r²SCAN gives CoNi4 (I4/m) a total magnetic moment per formula unit of 4.76 μB. r²SCANh predicts that Ba4Si3O10 (Cmce) has a total magnetic moment per formula unit of 0.00 μB. SCAN+rVV10 predicts that trigonal SnMnCrO$_{6}$ (P312) (remark: another spin order may be lower) has a total magnetic moment per formula unit of 5.00 μB. GAM predicts that tetragonal U$_{2}$Pt$_{2}$In (P4$_{2}$/mnm) (remark: another spin order may be lower) has a total magnetic moment per formula unit of 5.26 μB. r²SCAN+rVV10 gives Li2CaHg (Fm-3m) a total magnetic moment per formula unit of 0.00 μB. r²SCAN+rVV10 predicts that monoclinic Na$_{3}$LaPu$_{2}$Te$_{6}$ (C2/m) has a total magnetic moment per formula unit of 10.00 μB. GGA-PBE gives cubic TiCoH$_{6}$ (F$\bar{4}$3m) a total magnetic moment per formula unit of 0.00 μB. rev-vdW-DF2 predicts that orthorhombic PdSiS$_{3}$ (Pbam) has a total magnetic moment per formula unit of 0.00 μB. r²SCAN+rVV10 predicts that triclinic C$_{6}$H$_{8}$GdNO$_{9}$S (P$\bar{1}$) has a total magnetic moment per formula unit of 7.00 μB. r²SCAN+rVV10 gives trigonal BaPb$_{2}$TeSe$_{2}$ (P$\bar{3}$m1) a total magnetic moment per formula unit of 0.00 μB. r²SCAN+U predicts that monoclinic Cs$_{2}$WF$_{7}$ (C2/c) (remark: the magnetic order is undecided) has a total magnetic moment per formula unit of 1.0 μB. HSE gives MoMn2Al5 (I4/mmm) (remark: another spin order may be lower) a total magnetic moment per formula unit of 6.76 μB.